DFT results

[r²SCAN] Ag3InF7 [Cm]: ⟨V_Bader⟩(Ag) = 18.3 Å^3, ⟨V_Bader⟩(In) = 11.1 Å^3, ⟨V_Bader⟩(F) = 13.1 Å^3